Simulation summary

monoclinic LaNi2B2 in C2/c | r²SCAN | average volume per atom: 13.1 Å3/atom
hexagonal Ti2SiGe in P-6m2, -2.4% biaxial strain in the (0001) plane, other dimensions held | r²SCAN | lowest zone-center optical phonon frequency (negative if imaginary): 196.6 cm-1
Hf2ON2 in Immm | r²SCAN, of the electrons alone, at long wavelengths | optical index n: 2.529 | birefringence Δn: 0.520
B2 ScAg in Pm-3m | SCAN | calculated band gap Eg: 0.00 eV
cubic Lu3TlB in Pm-3m | r²SCAN | enthalpy of formation: -0.35 eV atom⁻¹
trigonal WMoN2 in P3m1 | GGA-PBEsol | lowest zone-center optical phonon frequency (negative if imaginary): 93.35 cm-1
monoclinic Rb3ScF6 in P21/c | r²SCAN | enthalpy of formation: -3.55 eV atom⁻¹
tetragonal Sc4BeSi5 in P4/m | r²SCAN | B0: 105 GPa